DFT results

Crystal  Space group  Method  Result
Al1 Cd1 In1 O4  Imma, No. 74  SevenNet-0 (machine-learned potential)  unit cell volume (Z = 4) 352.2 Å³
Co4 Si1  I4/m, No. 87  MACE-MPA-0 (machine-learned potential)  unit cell volume (10 atoms) 106.9 Å³; volume per atom 10.69 Å³
orthorhombic cesium lead bromide  -  r2SCAN  unit cell volume 769.6 Å³; number of formula units Z 4
Ag1 F5 Li1 Pd1  C2/c, No. 15  r2SCAN  unit cell volume 452.2 Å³; number of formula units Z 4; volume per atom 14.13 Å³
O11 Ta2 W2  R-3m, No. 166  r2SCAN+rVV10  unit cell volume (hexagonal axes, Z = 3) 690.3 Å³
Sr2CdCr2O7  C2/c  PBE+U  unit cell volume 784.8 Å³; number of formula units Z 4
F6 Pt1 Sc1  P-1, No. 2  PET-OMat-S (machine-learned potential)  unit cell volume 120.3 Å³; number of formula units Z 1; volume per atom 15.04 Å³
Ag1 Ru1 Sn1 Zn1  F-43m, No. 216  HSE06  unit cell volume 259.9 Å³; number of formula units Z 4
SrSnO3  Imma  LAK  unit cell volume 269.7 Å³; number of formula units Z 4
Al2 C2 La5 Y1  I4/mmm, No. 139  r2SCAN  unit cell volume 551.3 Å³; number of atoms in the cell 20; volume per atom 27.56 Å³
IrMoO5  Amm2  PET-OMat-S (machine-learned potential)  unit cell volume 187.5 Å³; number of formula units Z 2
Hg1 Pb4 S1 Te4  R-3m, No. 166  PBEsol  unit cell volume (hexagonal axes, 30 atoms) 913.6 Å³
Be2 Po1 Te1  Pna21, No. 33  HSE06+D3  unit cell volume 357.8 Å³; number of formula units Z 4; volume per atom 22.36 Å³
Ag1 Pd3 S4  P42/m, No. 84  r2SCAN  unit cell volume (Z = 2) 293.1 Å³
gallium arsenide  P42/mnm, No. 136  PBEsol  unit cell volume (8 atoms) 191.5 Å³; volume per atom 23.94 Å³
Ba1 Mg1 O6 Zr2  I-42m, No. 121  HSE06  unit cell volume (Z = 2) 264.6 Å³
K1 Rb1 Te5  Cm, No. 8  vdW-DF-C09  unit cell volume 517.8 Å³; number of atoms in the cell 14
B2 O5 Tl2 Zn1  P-1, No. 2  r2SCAN  unit cell volume (20 atoms) 308.0 Å³
wurtzite CdS  P63mc  MACE-MPA-0+D3(BJ) (machine-learned potential)  unit cell volume (4 atoms) 101.3 Å³; volume per atom 25.33 Å³
K2 O8 S1 Se1  P1, No. 1  PBEsol  unit cell volume (Z = 1) 198.9 Å³
antimony trisulfide  Pnma, No. 62  PBE+D3(BJ)  unit cell volume (20 atoms) 468.0 Å³
Co1 In1  P4/nmm, No. 129  PBEsol  unit cell volume (Z = 6) 216.5 Å³
strontium iron tungstate  P21/c, No. 14  PBE+U  unit cell volume 265.0 Å³; number of atoms in the cell 20; volume per atom 13.25 Å³
paramontroseite vanadium dioxide  -  r2SCAN  unit cell volume (Z = 4) 126.6 Å³
Fe3 Ni2 Pt4  C2/m, No. 12  r2SCAN  unit cell volume 241.2 Å³; number of atoms in the cell 18
CsCl-type rhodium aluminide  -  BLYP  unit cell volume (2 atoms) 27.98 Å³
Ag1 Ga5 S8  P-42m, No. 111  HSE06  unit cell volume (Z = 1) 310.2 Å³
Cu1 Pt1  Cmmm, No. 65  MACE-MPA-0 (machine-learned potential)  unit cell volume (Z = 2) 56.79 Å³
Ba3 Mo2 O9  Cm, No. 8  HSE06  unit cell volume 409.4 Å³; number of formula units Z 2
RbPbScF6  Imma  r2SCAN  unit cell volume 649.8 Å³; number of atoms in the cell 36
monoclinic lithium manganese(III) oxide  C2/m, No. 12  r2SCAN+U  unit cell volume (Z = 2) 73.84 Å³
Mo6 Ta1  R-3m, No. 166  PET-OMat-S (machine-learned potential)  unit cell volume (hexagonal axes, 21 atoms) 337.9 Å³